First-principles data

Within r2SCAN+SOC, SnAg$_2$BaSe$_4$ (I222, orthorhombic) (remark: The undoped crystal's own electrons and holes change the coefficient by 10 μV/K or more up to 10¹⁸ per cm³ at 600 K and up to 10¹⁹ at 900 K, and the second set's often at heavier doping and lower temperature too. Those values hang on the gap, and on giving electrons and holes the same relaxation time. r2SCAN usually makes a gap too narrow. HSE06 gives these bands a gap of 0.88 eV) is found to have an a-axis Seebeck coefficient α$_a$ (undoped, T = 300 K) of -237 μV/K, an a-axis Seebeck coefficient α$_a$ (undoped, T = 600 K) of -130 μV/K, an a-axis Seebeck coefficient α$_a$ (undoped, T = 900 K) of -61 μV/K, an undoped b-axis Seebeck coefficient at 300 K of 59 μV/K, an undoped b-axis Seebeck coefficient at 600 K of 72 μV/K and an undoped b-axis Seebeck coefficient at 900 K of 114 μV/K.
InPt$_4$Fe$_3$ (Pmmm, orthorhombic) was studied in HSE06 (remark: doubtful: it includes the strain energy of another functional's geometry), where its ΔH$_f$ equals -0.53 eV/atom.
Within r2SCAN+D3(BJ)-ATM, oxygen at the carbon position in RhYBC (P4/nmm, tetragonal) (1 out of 8) is found to have a ΔE$_{sub}$ of -5.72 eV.
Cd$_2$GeON$_2$ (Cc, monoclinic) was studied in r2SCAN, where its ΔH$_f$ equals -0.46 eV/atom.
Within r2SCAN, TbZn (Pm-3m) is found to have an imaginary part of the interband dielectric function at 0.5 eV of 22, an imaginary part of the interband dielectric function at 0.75 eV of 18, an imaginary part of the interband dielectric function at 1 eV of 17, an imaginary part of the interband dielectric function at 1.25 eV of 22, an imaginary part of the interband dielectric function at 1.5 eV of 24 and an imaginary part of the interband dielectric function at 2 eV of 20.
CuPt$_2$Co$_2$ (Imm2, orthorhombic) was studied in GAM (remark: doubtful: it includes the strain energy of another functional's geometry), where its ΔH$_f$ equals 0.03 eV/atom.
RhCdTlCl$_6$ (P312, trigonal) was studied in PBEsol, where its mean atomic volume equals 27.5 Å^3/atom.
Within r2SCAN+rVV10 with HSE06 band edges, a germanium antisite on the selenium site in Tl$_2$GeSe$_3$ (P$\bar{1}$, triclinic) (2i site at (0.48, 0.6, 0.74), under the growth conditions most favorable for the defect) (remark: further charges may be stable) is found to have a formation energy at the VBM for charge state +4 of 1.28 eV, a formation energy at the VBM for charge state +3 of 1.01 eV, a formation energy at the VBM for charge state +2 of 0.89 eV, a formation energy at the VBM for charge state +1 of 1.41 eV, a formation energy at the VBM for charge state 0 of 2.11 eV and a formation energy at the VBM for charge state -1 of 3.22 eV.
Within vdW-DF-cx, Si$_3$GeSn$_2$ (P3m1, trigonal) is found to have a calculated E$_{gap}$ of 0.00 eV.
Conduction electrons in proustite (silver thioarsenite) was studied in r2SCAN+SOC, where its thermopower S with 1e+18 carriers/cm³ at 300 K equals -524 μV/K, its thermopower S with 1e+19 carriers/cm³ at 300 K equals -330 μV/K, its thermopower S with 1e+20 carriers/cm³ at 300 K equals -161 μV/K and its thermopower S with 1e+21 carriers/cm³ at 300 K equals -57 μV/K.
InCuPt$_2$ (P4/mmm, tetragonal) was studied in PBEsol+SOC, where its median phonon energy weighted by contribution to the resistivity at 77 K equals 11 meV.
Within r2SCAN, ZnRu$_5$Ta$_2$B$_2$ (P4/mbm, tetragonal) is found to have a reflectivity at 450 nm of 53 %, a reflectivity at 550 nm of 52 %, a reflectivity at 633 nm of 52 % and a reflectivity at 650 nm of 52 %.
ZnPd$_4$Sc$_2$Ca (R$\bar{3}$m, rhombohedral) was studied in r2SCAN, where its reflectivity at 450 nm equals 39 %, its reflectivity at 550 nm equals 43 %, its reflectivity at 633 nm equals 44 % and its reflectivity at 650 nm equals 48 %.
Within r2SCAN+SOC, holes in CaZn2Sb2 (P-3m1) (remark: The undoped crystal's own electrons and holes change the coefficient by 10 μV/K or more up to 10¹⁹ per cm³ at 300 K, up to 10¹⁹ at 600 K and up to 10²⁰ at 900 K, and the second set's often at heavier doping and lower temperature too. Those values, of which some even have their sign reversed, hang on the overlap, and on giving electrons and holes the same relaxation time. r2SCAN can close a real gap. HSE06 gives these bands a gap of 0.27 eV) is found to have a thermopower S with 1e+18 carriers/cm³ at 900 K of -81 μV/K, a thermopower S with 1e+19 carriers/cm³ at 900 K of -58 μV/K and a thermopower S with 1e+20 carriers/cm³ at 900 K of 93 μV/K.
monoclinic TaBiBa$_2$O$_6$ was studied in r2SCAN, where its energy separation ΔE to the next valence band equals 1.44 eV.
The (101) facet of CoCs$_3$Cl$_5$ (I4/mcm, tetragonal) (a half layer of Cl termination above Cl and Cs, from the bulk band edges) was studied in HSE06, where its surface ionization energy equals 7.33 eV.